DFT results

We ran r2SCAN + spin-orbit coupling on La2MgVN (P4/mmm) and found that its orbital moments (spins along c, V) is -0.044 μB and its orbital moments (spins along a, V) is -0.028 μB.

We ran r2SCAN + spin-orbit coupling on Rb4VSe4 (P4_2/nmc) and found that its orbital moments (spins along c, V) is -0.014 μB and its orbital moments (spins along a, V) is -0.018 μB.

We ran r2SCAN + spin-orbit coupling on hcp Pd (P6_3/mmc) and found that its orbital moments (spins along c, Pd) is 0.055 μB and its orbital moments (spins along a, Pd) is 0.056 μB.

When MnTc2O8 (C2/m) is calculated with r2SCAN + spin-orbit coupling, the orbital moments (spins along b, Tc) is 0.000 μB.

When Ni3Pt (Pmmn) is calculated with r2SCAN + spin-orbit coupling, the orbital moments (spins along c, Pt) is 0.100 μB and the orbital moments (spins along a, Pt) is 0.100 μB.

We ran r2SCAN + spin-orbit coupling on MnAg4Au5 (P4/mmm) and found that its orbital moments (spins along c, Mn) is -0.004 μB and its orbital moments (spins along a, Mn) is -0.010 μB.